Au2CuCa2 [Immm]; r2SCAN; C11: 97.1 GPa; C12: 78.6 GPa; C13: 37.0 GPa; C22: 85.8 GPa; C23: 47.6 GPa; C33: 93.6 GPa
Ti3VZn2 [P4/mmm]; r2SCAN; C11: 144 GPa; C12: 110 GPa; C13: 103 GPa; C33: 158 GPa; C44: 96.3 GPa; C66: 83.1 GPa
CoCr3N [Cmcm]; r2SCAN; C44: 108 GPa
Pt2Mo-type Ni2Mo; r2SCAN; C11: 413 GPa; C12: 221 GPa; C13: 125 GPa; C22: 335 GPa; C23: 211 GPa; C33: 449 GPa
Dy3TaO7 [C2221]; r2SCAN; C11: 192 GPa; C12: 83.1 GPa; C13: 113 GPa; C22: 305 GPa; C23: 117 GPa; C33: 328 GPa
Hf5C4N [Immm]; r2SCAN; C44: 201 GPa; C55: 207 GPa; C66: 201 GPa
CrZrB [P4/nmm]; r2SCAN; C11: 232 GPa; C12: 183 GPa; C13: 104 GPa; C33: 327 GPa; C44: 151 GPa; C66: 133 GPa
Y10Si3Se7 [C2/m]; r2SCAN; C46: 21.8 GPa
LaAs2P3 [P21/m]; r2SCAN; C46: -7.5 GPa
Tb2Fe2Si2C [C2/m]; r2SCAN; C11: 218 GPa; C12: 43.1 GPa; C13: 36.5 GPa; C22: 240 GPa; C23: 85.9 GPa; C33: 193 GPa
Ti2CaSrGe2O10 [P21]; r2SCAN; C11: 191 GPa; C12: 72.6 GPa; C13: 62.9 GPa; C22: 271 GPa; C23: 76.6 GPa; C33: 204 GPa
InSiAs [Imm2]; r²SCAN+rVV10; C44: 48.7 GPa; C55: 47.7 GPa; C66: 21.9 GPa
Ti2VPtN [P4/mmm]; r2SCAN; C11: 413 GPa; C12: 129 GPa; C13: 109 GPa; C33: 439 GPa; C44: 95.6 GPa; C66: 124 GPa
TiTaNb4 [C2/m]; r2SCAN; C11: 218 GPa; C12: 135 GPa; C13: 149 GPa; C22: 239 GPa; C23: 121 GPa; C33: 225 GPa
Nb2NiP [P21/m]; r2SCAN; C46: -15.1 GPa
C13H12AgN3O3 [P-1]; r²SCAN+rVV10; C11: 16.0 GPa; C12: 14.6 GPa; C13: 13.7 GPa; C22: 33.1 GPa; C23: 27.4 GPa; C33: 51.4 GPa
K2HI2O6Cl [Pca21]; r2SCAN; C11: 67.1 GPa; C12: 18.0 GPa; C13: 15.3 GPa; C22: 38.0 GPa; C23: 15.7 GPa; C33: 37.0 GPa
GaCuBa2S4 [P21/m]; r2SCAN; C11: 100 GPa; C12: 37.9 GPa; C13: 41.0 GPa; C22: 82.1 GPa; C23: 22.8 GPa; C33: 119 GPa
PdDyAs [Pnma]; r2SCAN; C11: 166 GPa; C12: 81.0 GPa; C13: 68.0 GPa; C22: 195 GPa; C23: 101 GPa; C33: 205 GPa
Al3ZnPd4 [R-3m]; r2SCAN; C11: 264 GPa; C12: 130 GPa; C13: 109 GPa; C33: 283 GPa; C44: 44.7 GPa; C14: -30.1 GPa
C4H10O6Zn [C2/c]; r²SCAN+rVV10; C44: 13.2 GPa; C55: 6.3 GPa; C66: 8.2 GPa; C15: 0.6 GPa; C25: -3.7 GPa; C35: 0.8 GPa
MoAgTeO6 [P-31c]; r2SCAN; C11: 214 GPa; C12: 151 GPa; C13: 29.7 GPa; C33: 62.5 GPa; C44: 8.7 GPa; C15: -0.1 GPa
NaCl-type GaTe; r2SCAN; C11: 86.5 GPa; C12: 37.4 GPa; C44: 22.1 GPa
Pt2Pd3Ba8 [C2/m]; r2SCAN; C11: 35.3 GPa; C12: 13.9 GPa; C13: 12.9 GPa; C22: 34.7 GPa; C23: 13.2 GPa; C33: 24.9 GPa